{"compound": "a-Si33.33O66.67 (at.%)", "system": "Zn interstitial", "method": "HSE06", "remark": "this method failed its lab check; a learned potential made the glass; HSE06 spreads holes too much in silica", "standard deviation of the (+2/+1) charge transition level above the VBM across sites [eV]": 0.33, "standard deviation of the (+1/0) charge transition level above the VBM across sites [eV]": 0.21}
{"compound": "Rb4HI2Cl", "space_group": "Cmmm, no. 65", "method": "r2SCAN", "remark": "doubtful", "hole effective mass (harmonic mean over directions) [m₀]": 5.279}
{"compound": "Cu2SiTe3", "space_group": "Cc, no. 9", "system": "native Cu interstitial, optimal growth conditions for forming the defect", "method": "r²SCAN+rVV10 with HSE06 band edges", "remark": "further charges may be stable", "E_form at the VBM (q = +1) [eV]": 0.76, "E_form at the VBM (q = 0) [eV]": 1.52, "E_form at the VBM (q = -1) [eV]": 2.25}
{"compound": "Ca2Pt3Si", "space_group": "R-3m", "method": "MACE-MPA-0 (machine-learned potential)", "remark": "without LO-TO splitting", "highest phonon wavenumber at q = 0 (without LO–TO splitting) [1/cm]": 238}
{"compound": "SrCd2(011) surface", "space_group": "Imma, no. 74", "system": "Sr-terminated, with Cd beneath", "method": "r2SCAN", "mean of the two principal surface stresses (tension positive) [N/m]": 0.2}
{"compound": "LaRh2Si2N", "space_group": "I4/mmm, no. 139", "method": "SevenNet-l3i5 (machine-learned potential)", "volume per atom [Å³/atom]": 16}
{"compound": "NdTm3S6", "space_group": "P21/m, no. 11", "method": "r2SCAN", "specific heat cv at 298 K [J g⁻¹ K⁻¹]": 0.273}
{"compound": "Cs2MoBr5Cl", "space_group": "Fmm2, no. 42", "method": "r²SCAN+U+rVV10", "antiferromagnetic transition temperature [K]": 7.4, "mean-field ordering temperature [K]": 10, "Curie-Weiss temperature θCW [K]": -14, "magnon bandwidth [meV]": 3.1, "speed of the fastest magnons [km s⁻¹]": 2.6, "lowest spin-wave speed c_min [km s⁻¹]": 1.3}
{"compound": "Ba4Si2Te5Se3", "space_group": "P1, no. 1", "method": "r²SCAN+rVV10", "K0 [GPa]": 29}
{"compound": "Sr2ScPt3Ge4", "space_group": "P-4m2, no. 115", "method": "r2SCAN", "real relative permittivity (n² − k²) at 633 nm": -0.03, "imaginary relative permittivity (2nk) at 633 nm": 15}
{"compound": "γ-TeO2", "system": "under +4.5% shear between [010] and [001]", "method": "N12", "strain energy per atom [meV per atom]": 4.225, "shear stress [GPa]": 1.898}
{"compound": "Cs3SnPSe7", "space_group": "P-1", "method": "HSE06", "computed Eg (direct) [eV]": 2.48, "computed band-gap energy (incl. SOC) [eV]": 2.42, "computed direct gap Eg,dir with spin-orbit coupling included [eV]": 2.46, "observed": "band gap = 2.09 eV (triclinic)"}
{"compound": "GdAuSi", "space_group": "P63/mmc, no. 194", "method": "r2SCAN", "computed band-gap energy (incl. SOC) [eV]": 0.00}
{"compound": "Sr2Ca(BO3)2", "space_group": "C2/m, no. 12", "method": "r2SCAN", "vibrational contribution to the free energy at 50 K [meV per atom]": 85, "vibrational contribution to the free energy at 100 K [meV per atom]": 83, "vibrational contribution to the free energy at 200 K [meV per atom]": 74, "vibrational contribution to the free energy at 298 K [meV per atom]": 57, "vibrational contribution to the free energy at 600 K [meV per atom]": -26, "vibrational contribution to the free energy at 1000 K [meV per atom]": -189}
{"compound": "Au6GaGe", "space_group": "P-1, no. 2", "method": "r2SCAN", "closest Au–Ga contact distance [Å]": 2.63, "closest Au–Ge contact distance [Å]": 2.82}
{"compound": "Sr2MgH6", "space_group": "P-3m1, no. 164", "system": "CB electrons", "method": "HSE06 + SOC", "Seebeck coefficient at 900 K and a carrier concentration of 1e+18 cm⁻³ [uV/K]": -688, "Seebeck coefficient at 900 K and a carrier concentration of 1e+19 cm⁻³ [uV/K]": -490, "Seebeck coefficient at 900 K and a carrier concentration of 1e+20 cm⁻³ [uV/K]": -295, "Seebeck coefficient at 900 K and a carrier concentration of 1e+21 cm⁻³ [uV/K]": -120}